First-principles data

Q: What does MACE-MPA-0 (machine-learned potential) give for SnSb (space group I-4m2)?
A: The cell volume is 113.9 Å³, the number of formula units Z is 2 and the volume per atom is 28.47 Å³.

Task: estimate the SevenNet-0 (machine-learned potential) result for vacancy-ordered double perovskite K2SnBr6 (space group Fm-3m).
Answer: cell volume 1265 Å³ and number of atoms in the cell 36

Task: estimate the PBEsol result for MgGeCS (space group Pmm2).
Answer: cell volume 66.96 Å³ and number of atoms in the cell 4

Q: What does Stillinger-Weber (force field) give for Cd2HgTe3 (space group Imm2)?
A: The cell volume (12 atoms) is 406.6 Å³.

Task: estimate the PBEsol result for YSc2GaN4 (space group C2/m).
Answer: cell volume (Z = 4) 374.9 Å³

Q: What does r2SCAN+rVV10 give for Ga2SnTe (space group I-42d)?
A: The cell volume (Z = 4) is 471.5 Å³.

Task: estimate the r2SCAN0 result for Ba2EuSbO6 (space group Fm-3m).
Answer: cell volume (Z = 4) 606.0 Å³

Q: What does r2SCAN give for MgCo2Al (space group P4/mmm)?
A: The cell volume (Z = 1) is 51.92 Å³ and the volume per atom is 12.98 Å³.